Simulation summary

crystal	space group	system	method	remark	result
rhombohedral MnCo3Sb12	R-3	-	DFT-r2SCAN	-	magnitude of ms(Mn) with SOC 3.06 μB; magnitude of ms(Co) with SOC 0.30 μB; total spin magnetization with SOC 2.05 μB per formula unit
orthorhombic Sr4Pd3Si	Pmm2	-	DFT-r2SCAN	-	principal component of the electric field gradient at the silicon site 0.94 ×10²¹ V/m²; EFG asymmetry parameter η at the Si site 0.08
trigonal Na2PdC2	P-3m1	-	DFT-r2SCAN	-	average volume of sodium atoms by Bader partitioning 9.9 Å³; average volume of palladium atoms by Bader partitioning 32.7 Å³; average volume of carbon atoms by Bader partitioning 18.5 Å³
cubic WIrNi4	F-43m	(001) biaxial strain, ε∥ = -1.5%, ε⊥ = 0	optB88-vdW	-	computed band gap Eg 0.00 eV
tetragonal CuPN2(110) surface	I-42d	terminated by N over CuP	DFT-r2SCAN	-	vertical relaxation of surface nitrogen (negative towards the centre of the slab) 0.26 Å
orthorhombic Tl4Bi2S5	Pnma	-	r2SCAN+rVV10 shifted to the HSE06 gap	-	computed absorption onset relative to the band gap 0.37 eV; photon energy hν at the 10 per micron onset of direct absorption 2.16 eV; direct-transition absorption coefficient α(589 nm) 7.6 per μm; limiting efficiency of a 0.5-micrometre-thick solar cell based on the direct absorption spectrum 22.3 %
tetragonal Sc2ZrSnN	P4/mmm	-	DFT-r2SCAN	-	reflectance at a wavelength of 450 nm 37 %; reflectance at a wavelength of 550 nm 37 %; reflectance at a wavelength of 633 nm 53 %; reflectance at a wavelength of 650 nm 54 %
hcp ruthenium	-	+1.5% strain applied along the [0001] axis	EAM (force field)	-	frequency of the lowest Γ-point optical mode (negative values denote imaginary frequencies) 181.6 1/cm
hexagonal WMoS4	P-6m2	-	r2SCAN+rVV10 and r2SCAN	signs depend on the cell's orientation	piezoelectric coefficient d22 0.5 pC/N
orthorhombic Ca2Ga2O5	Ima2	conduction-band electrons	HSE06 + spin-orbit coupling	-	peak τ-scaled power factor σS²/τ at 300 K 2.4 ×10¹⁰ W/(m K² s); peak τ-scaled power factor σS²/τ at 600 K 6.6 ×10¹⁰ W/(m K² s); peak τ-scaled power factor σS²/τ at 900 K 12 ×10¹⁰ W/(m K² s)
tetragonal VPd6In	P4/mmm	external pressure of 5 GPa	WC	-	magnetic moment 0.06 μB per atom
rhombohedral Ga4AlP3Sb2	R3m	-	PET-MAD-S 1.6 (machine-learned potential)	-	volume per atom 23.6 Å³ per atom
AmBi	R-3m	-	DFT-PBEsol	-	volume per atom 32.4 Å³ per atom
orthorhombic RhGeO4	Cmmm	-	DFT-r2SCAN	-	volume-normalised absorption cross-section of a small spherical particle in water over 400–700 nm 6.2 μm²/μm³; volume-normalised absorption cross-section of a small spherical particle in water over 700–1350 nm 10 μm²/μm³
trigonal PtPdTe3Se	P3m1	two-dimensional structure, 1-layer	rVV10	doubtful	workfunction 5.36 eV
hexagonal TiV4S8	P6_3/mmc	-	DFT-r2SCAN	-	shortest V–S bond length 2.32 Å; shortest Ti–S bond length 2.43 Å